Simulation summary

SnNiDy [P6̄2m, #189] / r2SCAN / cell volume V: 176.8 Å³ / number of atoms in the cell: 9
ZrAuGa [P-6m2] / rev-vdW-DF2 / cell volume V (Z = 2): 110.7 Å³
In4AlNAs4 [Cm] / PBEsol / cell volume V (Z = 2): 470.9 Å³
Ru₂NiZrB₂ [Cmmm, #65] / r2SCAN / cell volume V: 142.1 Å³ / number of atoms in the cell: 12
antiperovskite InSc₃N / PBEsol / cell volume V: 86.10 Å³ / number of formula units Z: 1 / volume per atom: 17.22 Å³
Ca₃Ba₃K₂ [R3m, #160] / PBE / cell volume V (hexagonal axes): 1351 Å³ / number of formula units Z: 3 / volume per atom: 56.30 Å³
W₃Mo₂V [P4/mmm, #123] / r2SCAN+SOC / cell volume V: 92.04 Å³ / number of atoms in the cell: 6
InBa₂SbS₅ [Cmc2₁, #36] / r2SCAN+rVV10 / cell volume V: 963.7 Å³ / number of atoms in the cell: 36